MgO in F-43m by r2SCAN+rVV10 => cell volume V (8 atoms) 94.56 Å³
beta-CoGa by MS2 => cell volume V 22.66 Å³, number of atoms in the cell 2
stannite Ag<sub>2</sub>CdGeSe<sub>4</sub> by HSEsol => cell volume V 409.4 Å³, number of atoms in the cell 16
In<sub>5</sub>NP<sub>3</sub>As in Cm, monoclinic by GFN1-xTB (tight binding) => cell volume V 492.0 Å³, number of atoms in the cell 20
Cu<sub>2</sub>SiS<sub>2</sub>Se in Imm2, orthorhombic by r2SCAN => cell volume V 222.4 Å³, number of formula units Z 2
TiNiSb in F-43m, cubic by AM05 => cell volume V 203.1 Å³, number of formula units Z 4, volume per atom 16.93 Å³
ZnCdTe<sub>2</sub> in P-4m2, tetragonal by vdW-DF-cx => cell volume V 127.9 Å³, number of formula units Z 1
ZnSe in R3m, rhombohedral by r2SCAN => cell volume V (hexagonal axes, Z = 9) 409.5 Å³, volume per atom 22.75 Å³